Calculated properties

Mg₃In₂S₆ in R3, hole carriers | r²SCAN + spin-orbit coupling | Seebeck coefficient (1e+18 cm⁻³ doping, 900 K) 738 μV K⁻¹ | Seebeck coefficient (1e+19 cm⁻³ doping, 900 K) 539 μV K⁻¹ | Seebeck coefficient (1e+20 cm⁻³ doping, 900 K) 341 μV K⁻¹ | Seebeck coefficient (1e+21 cm⁻³ doping, 900 K) 144 μV K⁻¹
CaYC₄ in Cmmm, +3% uniaxial strain along [001] | optB88-vdW | DOS within ~0.2 eV of EF 0.157 states/eV per atom | elastic strain energy 6.002 meV/atom | uniaxial stress (+ tensile, − compressive) 4.081 GPa
In₂Al₂P₃Sb in R3m, on the lattice of Ga2Al2P3Sb | GGA-PBEsol | lowest optical-branch frequency at the BZ center (negative for an imaginary mode) 23.89 cm-1
ScUTe₃ in Cmcm | r²SCAN+rVV10 | plasma energy ħω_p 0.76 eV | r.m.s. Fermi speed 2.12 ×10⁵ m/s | interconnect figure of merit ρλ 205 ×10⁻¹⁶ Ω m² | lowest free-carrier plasma energy 0.55 eV | maximum plasma frequency 1.05 eV | ρλ product along the best axis 108 ×10⁻¹⁶ Ω m²
Be2SnGeP4 in I-4, -0.5% biaxial strain in the (001) plane | LAK | calculated Eg 1.49 eV
V₄W₃Fe in P4/mmm | r²SCAN | density of states at the Fermi level 0.50 per eV per atom
Ge2STe in Cm, +1% biaxial strain in the (001) plane | DFT-LDA | volume per atom 22.7 Å³/atom
Y₈BTe₃Se₃ in R3̄m | r²SCAN+rVV10 | unscreened Drude plasma energy 2.33 eV | lowest unscreened intraband plasma energy over electric-field directions 1.78 eV | lowest plasmon energy ħω_pl 15.66 eV | Q_LSP (−ε′/ε″) at 633 nm 0.05 | total solar absorptance of an opaque surface 58 % | T_vis of a 10 nm film 54 %
KSbF₆ in P4₂/mcm | r²SCAN | formation energy per atom -2.77 eV per atom
LaZn₂Al₂ in P4/nmm | r²SCAN | ε2^inter(3 eV) 17 | ε2^inter(5 eV) 8.4
CoSb₂F₁₂ in P1̄ | r²SCAN+U+rVV10 shifted to the HSE06 gap | RI (long-wavelength limit) 1.51 | high-frequency dielectric constant 2.29 | RI at 589 nm 1.52 | optical birefringence (λ → ∞) 0.005 | 589 nm birefringence 0.005 | Abbe value 63
Sc₃HfZn₂ in P4/mmm | r²SCAN | average Bader volume of Sc 12.9 Å³ | average Bader volume of Hf 32.5 Å³ | average Bader volume of Zn 24.7 Å³
Pd2Pt3Ga in C2/m | r²SCAN | volume per atom 15.0 Å³/atom
melt-quenched amorphous TiO₂, Ti self-interstitial (Tiᵢ) | HSE (remark: this method failed its lab check; a learned potential made the glass; the carrier often lies away from the defect) | site-to-site standard deviation of the ε(+3/+2) transition level relative to the valence band maximum 0.26 eV | site-to-site standard deviation of the ε(+2/+1) transition level relative to the valence band maximum 0.24 eV | site-to-site standard deviation of the ε(+4/+2) transition level relative to the valence band maximum 0.16 eV | site-to-site standard deviation of the ε(+3/+1) transition level relative to the valence band maximum 0.12 eV
CaZnGa₄O₈ in F4̄3m | HSEsol | magnetization M 0.00 Bohr magnetons per atom
Ti₂CuAl₅ in Pmmm, spin-orbit: if heavy | r²SCAN | ρ(300 K) for 8 nm × 8 nm wire (r2SCAN, SOC-corrected where applicable) 20.1 uOhm cm
Y₃CuSiS₇ in P6₃, at 600 K | r²SCAN | lattice thermal conductivity 1.2 W/(m K) | isotopically pure lattice thermal conductivity 1.2 W/(m K) | phonon thermal conductivity for a grain size of 100 nm 1.0 W/(m K) | phonon thermal diffusivity Dph 0.60 mm²/s | CV per unit volume 1.99 MJ/(m³ K) | Cv-weighted anharmonic phonon linewidth as % of frequency 3.9
CsKHfO₃ in Cmcm | r²SCAN | splitting of the top two valence bands 0.04 eV
Li₂AgIn in F4̄3m | r²SCAN | ε′(633 nm) -13 | ε″(633 nm) 2.2
Li₂C₂O₄ in P2₁/c, gap: HSE06, wavelength: 589, thickness: 500 | r²SCAN with independent particles and HSE06's gap, where absorption reaches 1 per μm (remark: by direct transitions alone, 0.20 eV above the indirect gap) | optical absorption edge taken at α = 1 μm⁻¹ 5.30 eV
C₁₂H₁₀N₂PtS₂ in C2/c | r²SCAN+rVV10 | formation energy relative to the convex hull 212 meV/atom | E_coh 5.11 eV per atom | mass per unit volume 2.51 g/cm^3 | formation enthalpy with spin-orbit coupling -0.002 eV per atom
Hg₂Zn₂Se₃Te in Cm, on the lattice of Cd2Zn2Se3Te | HSE | calculated minimum direct energy gap 0.756 eV
FeNiRh in I4mm | r²SCAN | saturation magnetic polarisation Js 1.54 T | spin polarization ratio at the Fermi level -76 %
MnAg₂ in C2/m, +1% biaxial strain in the (010) plane | PBEsol+DMFT | maximum dynamically screened moment of a d shell in the paramagnetic state 3.792 Bohr magnetons | instantaneous d-shell moment (maximum over sites) 3.872 Bohr magnetons